Calculated properties

* Ba2CrNbO6 (space group Fm-3m): r²SCAN unit cell volume (40 atoms) 521.6 Å³
* LaBiO3 (space group R-3): r²SCAN unit cell volume (hexagonal axes) 518.7 Å³, number of formula units Z 6
* Ti2C (space group Pnma): r²SCAN unit cell volume (12 atoms) 159.0 Å³, volume per atom 13.25 Å³
* TaW5Mo4 (space group P4/mmm): EAM (force field) unit cell volume 160.5 Å³, number of formula units Z 1
* CeZr2O6 (space group Pca21): PBEsol unit cell volume (Z = 4) 430.6 Å³, volume per atom 11.96 Å³
* Ga2InN3 (space group P21/m): PBEsol unit cell volume (12 atoms) 149.7 Å³
* HfTi2GeO8 (space group Cmmm): LDA unit cell volume 249.8 Å³, number of atoms in the cell 24
* ordered Ta0.5Nb2.5W (space group I4/mmm): r²SCAN unit cell volume (16 atoms) 278.5 Å³
* KTl2NbTe4 (space group I-42m): r2SCAN+rVV10 unit cell volume 576.8 Å³, number of atoms in the cell 16, volume per atom 36.05 Å³
* BaNi5Ge3 (space group Cmcm): r²SCAN unit cell volume (36 atoms) 558.7 Å³, volume per atom 15.52 Å³
* C2H10BN (space group P21/c): SevenNet-l3i5+D3(BJ) (machine-learned potential) unit cell volume 454.6 Å³, number of atoms in the cell 56
* ZnInPO (space group Pmc21): PBEsol unit cell volume 140.7 Å³, number of formula units Z 2
* Bi2In2Te5 (space group P-3m1): r2SCAN+rVV10 unit cell volume 294.2 Å³, number of formula units Z 1
* MgSiBi2 (space group P4/mmm): PET-OMat-S (machine-learned potential) unit cell volume 103.2 Å³, number of formula units Z 1
* barium hydride nitride (space group P-3m1): MS1 unit cell volume (4 atoms) 92.57 Å³, volume per atom 23.14 Å³
* Rh4Pd2In2C (space group P4/mmm): r²SCAN unit cell volume (Z = 1) 131.1 Å³